* hexagonal Mg2V3O8 (space group P6_3mc): PBEsol net magnetic moment per formula unit 3.00 μB
* tetragonal YZrSn (space group P4/nmm): r2SCAN total spin moment 0.14 μB/formula unit
* tetragonal NiFe7N2 (space group P4/mmm): PBE (remark: another spin order may be lower) net moment 17.87 μB/formula unit
* cubic KZnP (space group P2_13): HSEsol net magnetic moment per formula unit 0.00 μB
* orthorhombic VIr2Pd (space group Amm2): r2SCAN magnetic moment 0.10 μB/formula unit
* orthorhombic Cs2PdBr3Cl (space group Amm2): r2SCAN+rVV10 net magnetic moment per formula unit 0.00 μB
* Y3C4S (space group I4/mmm): r2SCAN net magnetic moment per formula unit 0.00 μB
* rhombohedral AgInSe2 (space group R-3m): PBE magnetic moment per formula unit 0.00 μB